DFT results

r²SCAN gives NbTaRb2O6 (C2/m) a unit cell volume (40 atoms) of 666.4 Å³.